Simulation summary

- BaSr2Ge4 (space group Immm, no. 71): DFT-r2SCAN energy above hull 33 meV/atom, cohesive energy 3.67 eV/atom, states at Fermi level 0.41 per eV per atom, unenhanced Sommerfeld coefficient 6.79 mJ/(mol K²), density 5.04 g/cm³
- Ti6Ru5Ir (space group Immm, no. 71): DFT-r2SCAN energy above hull 0.0 meV/atom, cohesive energy 6.42 eV/atom, states at Fermi level 0.24 per eV per atom, unenhanced Sommerfeld coefficient 6.8 mJ/(mol K²), density 9.43 g/cm³, formation energy with spin-orbit coupling -0.864 eV/atom
- RbCu2OsCl8 (space group P-1, no. 2): r²SCAN+U+rVV10 energy above hull 42 meV/atom, states at Fermi level 0.15 per eV per atom, unenhanced Sommerfeld coefficient 4.2 mJ/(mol K²), density 3.80 g/cm³, formation energy with spin-orbit coupling -0.941 eV/atom
- PrRh2P2 (space group P4/nmm, no. 129): DFT-r2SCAN energy above hull 8 meV/atom, states at Fermi level 0.46 per eV per atom, unenhanced Sommerfeld coefficient 5.45 mJ/(mol K²), density 8.14 g/cm³
- CaHfZr2N4 (space group Imma, no. 74): DFT-r2SCAN energy above hull 42 meV/atom, cohesive energy 6.72 eV/atom, states at Fermi level 0.22 per eV per atom, unenhanced Sommerfeld coefficient 4.08 mJ/(mol K²), density 7.68 g/cm³, formation energy with spin-orbit coupling -1.842 eV/atom
- Ba2AgAu3Ga4 (space group P-4m2, no. 115): DFT-r2SCAN energy above hull 19 meV/atom, cohesive energy 3.41 eV/atom, states at Fermi level 0.56 per eV per atom, unenhanced Sommerfeld coefficient 13.1 mJ/(mol K²), density 9.08 g/cm³, formation energy with spin-orbit coupling -0.571 eV/atom
- Ta6Zn7 (space group R-3m, no. 166): DFT-r2SCAN energy above hull 0.0 meV/atom, cohesive energy 4.62 eV/atom, states at Fermi level 0.33 per eV per atom, unenhanced Sommerfeld coefficient 10.0 mJ/(mol K²), density 12.92 g/cm³, formation energy with spin-orbit coupling -0.154 eV/atom
- Cu2Al3 (space group P-3m1): DFT-r2SCAN energy above hull 29 meV/atom, cohesive energy 3.91 eV/atom, states at Fermi level 0.19 per eV per atom, unenhanced Sommerfeld coefficient 2.25 mJ/(mol K²), density 4.75 g/cm³
- CaBi (space group P6_3/mmc, no. 194): r²SCAN+rVV10 energy above hull 1 meV/atom, cohesive energy 3.32 eV/atom, states at Fermi level 0.25 per eV per atom, unenhanced Sommerfeld coefficient 1.20 mJ/(mol K²), density 6.04 g/cm³, formation energy with spin-orbit coupling -0.926 eV/atom
- TaNb6W3 (space group P2_1/m, no. 11): DFT-r2SCAN energy above hull 30 meV/atom, cohesive energy 7.06 eV/atom, states at Fermi level 0.95 per eV per atom, unenhanced Sommerfeld coefficient 22.3 mJ/(mol K²), density 12.4 g/cm³, formation energy with spin-orbit coupling -0.009 eV/atom
- CuZnGa3 (space group P-1, no. 2): DFT-r2SCAN energy above hull 48 meV/atom, cohesive energy 2.79 eV/atom, states at Fermi level 0.22 per eV per atom, unenhanced Sommerfeld coefficient 2.55 mJ/(mol K²), density 6.43 g/cm³
- MoCr10C3 (space group Fm-3m, no. 225): DFT-r2SCAN energy above hull 125 meV/atom, cohesive energy 4.42 eV/atom, states at Fermi level 0.53 per eV per atom, unenhanced Sommerfeld coefficient 17.4 mJ/(mol K²), density 6.92 g/cm³
- monoclinic NbTe2 (space group C2/m): r²SCAN+rVV10 energy above hull 0.0 meV/atom, cohesive energy 4.47 eV/atom, states at Fermi level 0.37 per eV per atom, unenhanced Sommerfeld coefficient 2.58 mJ/(mol K²), density 7.23 g/cm³, formation energy with spin-orbit coupling -0.544 eV/atom; vs lab value: Sommerfeld coefficient 3 mJ/(mol K²), density 7.6 g/cm³
- LaNiPtZn (space group R3m, no. 160): DFT-r2SCAN energy above hull 75 meV/atom, cohesive energy 4.62 eV/atom, states at Fermi level 0.46 per eV per atom, unenhanced Sommerfeld coefficient 4.40 mJ/(mol K²), density 9.73 g/cm³, formation energy with spin-orbit coupling -0.674 eV/atom
- Sc5Ni2 (space group Ibam, no. 72): DFT-r2SCAN energy above hull 36 meV/atom, cohesive energy 4.46 eV/atom, states at Fermi level 0.89 per eV per atom, unenhanced Sommerfeld coefficient 14.77 mJ/(mol K²), density 4.20 g/cm³
- YSc2Ga (space group P4/mmm, no. 123): DFT-r2SCAN energy above hull 137 meV/atom, cohesive energy 4.05 eV/atom, states at Fermi level 1.04 per eV per atom, unenhanced Sommerfeld coefficient 9.76 mJ/(mol K²), density 4.33 g/cm³
- CaPtSn4 (space group P2_1/m, no. 11): DFT-r2SCAN energy above hull 106 meV/atom, cohesive energy 3.88 eV/atom, states at Fermi level 0.37 per eV per atom, unenhanced Sommerfeld coefficient 5.28 mJ/(mol K²), density 7.90 g/cm³, formation energy with spin-orbit coupling -0.404 eV/atom
- Hf3Co8Zn (space group R3m, no. 160): DFT-r2SCAN energy above hull 9 meV/atom, cohesive energy 5.10 eV/atom, states at Fermi level 0.97 per eV per atom, unenhanced Sommerfeld coefficient 27.5 mJ/(mol K²), density 11.23 g/cm³, formation energy with spin-orbit coupling -0.238 eV/atom
- Ca2PbOsO6 (space group R3): DFT-r2SCAN energy above hull 65 meV/atom, cohesive energy 5.23 eV/atom, states at Fermi level 0.38 per eV per atom, unenhanced Sommerfeld coefficient 8.9 mJ/(mol K²), density 6.61 g/cm³, formation energy with spin-orbit coupling -1.997 eV/atom
- CuGaGe13Si17 (space group Pm, no. 6): DFT-r2SCAN energy above hull 73 meV/atom, cohesive energy 4.20 eV/atom, states at Fermi level 0.10 per eV per atom, unenhanced Sommerfeld coefficient 8.0 mJ/(mol K²), density 3.83 g/cm³
- Ti2Co3Ni3 (space group Pmmm, no. 47): DFT-r2SCAN energy above hull 22 meV/atom, cohesive energy 5.00 eV/atom, states at Fermi level 0.32 per eV per atom, unenhanced Sommerfeld coefficient 6.00 mJ/(mol K²), density 8.13 g/cm³
- ScHf3Ga12 (space group P4mm, no. 99): DFT-r2SCAN energy above hull 4 meV/atom, cohesive energy 4.01 eV/atom, states at Fermi level 0.21 per eV per atom, unenhanced Sommerfeld coefficient 7.8 mJ/(mol K²), density 8.77 g/cm³, formation energy with spin-orbit coupling -0.433 eV/atom
- LaCu4P2 (space group R-3m): DFT-r2SCAN energy above hull 25 meV/atom, cohesive energy 4.33 eV/atom, states at Fermi level 0.17 per eV per atom, unenhanced Sommerfeld coefficient 2.80 mJ/(mol K²), density 7.06 g/cm³
- Rb2Pd3P2 (space group C2, no. 5): r²SCAN+rVV10 energy above hull 0.0 meV/atom, cohesive energy 3.67 eV/atom, states at Fermi level 0.42 per eV per atom, unenhanced Sommerfeld coefficient 6.86 mJ/(mol K²), density 5.21 g/cm³
- RbPtUTe3 (space group Cmcm, no. 63): r²SCAN+rVV10 energy above hull 43 meV/atom, cohesive energy 4.34 eV/atom, states at Fermi level 0.37 per eV per atom, unenhanced Sommerfeld coefficient 5.16 mJ/(mol K²), density 7.81 g/cm³, formation energy with spin-orbit coupling -0.916 eV/atom
- Mg2Rh3Ga (space group P-3m1, no. 164): DFT-r2SCAN energy above hull 0.0 meV/atom, cohesive energy 4.41 eV/atom, states at Fermi level 0.35 per eV per atom, unenhanced Sommerfeld coefficient 5.04 mJ/(mol K²), density 8.36 g/cm³
- EuNi2Sb2 (space group I4/mmm, no. 139): DFT-r2SCAN energy above hull 24 meV/atom, cohesive energy 3.91 eV/atom, states at Fermi level 0.56 per eV per atom, unenhanced Sommerfeld coefficient 6.55 mJ/(mol K²), density 8.30 g/cm³, formation energy with spin-orbit coupling -0.595 eV/atom
- La6CuGa5 (space group Cmmm, no. 65): DFT-r2SCAN energy above hull 83 meV/atom, cohesive energy 4.00 eV/atom, states at Fermi level 0.88 per eV per atom, unenhanced Sommerfeld coefficient 24.8 mJ/(mol K²), density 6.48 g/cm³
- Mg2Pd3Au3 (space group Pmmm, no. 47): DFT-r2SCAN energy above hull 0.0 meV/atom, cohesive energy 3.80 eV/atom, states at Fermi level 0.19 per eV per atom, unenhanced Sommerfeld coefficient 3.52 mJ/(mol K²), density 12.39 g/cm³, formation energy with spin-orbit coupling -0.560 eV/atom
- Y4Ag2AuGa (space group R-3m): DFT-r2SCAN energy above hull 21 meV/atom, cohesive energy 4.13 eV/atom, states at Fermi level 0.64 per eV per atom, unenhanced Sommerfeld coefficient 12.08 mJ/(mol K²), density 7.44 g/cm³, formation energy with spin-orbit coupling -0.581 eV/atom
- PdAl2 (space group Pnma, no. 62): DFT-r2SCAN energy above hull 51 meV/atom, cohesive energy 4.38 eV/atom, states at Fermi level 0.23 per eV per atom, unenhanced Sommerfeld coefficient 1.62 mJ/(mol K²), density 5.94 g/cm³
- CaScZr2N4 (space group Imma): DFT-r2SCAN energy above hull 32 meV/atom, cohesive energy 6.49 eV/atom, states at Fermi level 0.16 per eV per atom, unenhanced Sommerfeld coefficient 2.96 mJ/(mol K²), density 5.41 g/cm³